Simulation summary

r²SCAN gives Sc5Rh6In in Immm an energy above hull of 7 meV/atom, a cohesive energy of 5.62 eV/atom, a states at Fermi level of 0.22 per eV per atom, an unenhanced Sommerfeld coefficient of 6.2 mJ/(mol K²) and a density of 8.05 g/cm³.
r²SCAN predicts that CaCoGa3 in Pnma has an energy above hull of 75 meV/atom, a cohesive energy of 3.43 eV/atom, a states at Fermi level of 0.53 per eV per atom, an unenhanced Sommerfeld coefficient of 6.20 mJ/(mol K²) and a density of 5.82 g/cm³.
r²SCAN predicts that Pt7Ag4 in C2/m has an energy above hull of 26 meV/atom, a cohesive energy of 4.69 eV/atom, a states at Fermi level of 0.74 per eV per atom, an unenhanced Sommerfeld coefficient of 19.1 mJ/(mol K²), a density of 17.1 g/cm³ and a formation energy with spin-orbit coupling of -0.021 eV/atom.
r2SCAN+rVV10 gives K2MnU2Se6 in C2/m an energy above hull of 31 meV/atom, a cohesive energy of 4.48 eV/atom, a states at Fermi level of 0.23 per eV per atom, an unenhanced Sommerfeld coefficient of 6.1 mJ/(mol K²), a density of 5.42 g/cm³ and a formation energy with spin-orbit coupling of -1.440 eV/atom.
r²SCAN gives Li2CeSbSe4 in I-4m2 an energy above hull of 21 meV/atom, a cohesive energy of 3.78 eV/atom, a states at Fermi level of 0.33 per eV per atom, an unenhanced Sommerfeld coefficient of 6.24 mJ/(mol K²), a density of 5.02 g/cm³ and a formation energy with spin-orbit coupling of -1.299 eV/atom.
r²SCAN predicts that Mg3Pd3In in R-3m has an energy above hull of 32 meV/atom, a cohesive energy of 3.45 eV/atom, a states at Fermi level of 0.39 per eV per atom, an unenhanced Sommerfeld coefficient of 6.44 mJ/(mol K²) and a density of 6.63 g/cm³.
r²SCAN predicts that Ca2CoGa6 in P-3m1 has an energy above hull of 111 meV/atom, a cohesive energy of 3.24 eV/atom, a states at Fermi level of 0.42 per eV per atom, an unenhanced Sommerfeld coefficient of 8.82 mJ/(mol K²) and a density of 5.64 g/cm³.
r²SCAN predicts that Ag3Pd3GaO8 in C2/m has an energy above hull of 82 meV/atom, a cohesive energy of 3.73 eV/atom, a states at Fermi level of 0.04 per eV per atom, an unenhanced Sommerfeld coefficient of 1.3 mJ/(mol K²) and a density of 6.76 g/cm³.